Simulation summary

crystal; space group; theory; result
intermetallic BaInBi; P3m1; r²SCAN+rVV10; "conduction-band effective mass parallel to the ab plane 0.18 m_0; electron m* (∥ c) 0.67 m_0"
Zr2TiSn; P4/mmm; r²SCAN; "electric field gradient (EFG) Vzz at zirconium nuclei -6.77 ×10²¹ V/m²; Zr quadrupolar asymmetry parameter ηQ 0.49; Zr quadrupolar coupling magnitude 28.8 MHz; highest zero-field quadrupole resonance frequency of the Zr nuclei 8.29 MHz; electric field gradient (EFG) Vzz at titanium nuclei -2.61 ×10²¹ V/m²; Ti quadrupolar asymmetry parameter ηQ 0.00"
KLiMnO2; C2/m; r²SCAN+U; "energy above the ground-state hull 0.0 meV/atom; volumetric mass density 3.29 g/cc"
intermetallic Ti4MnIr5; P4/mmm; r²SCAN; Mn local moment 3.98 μ_B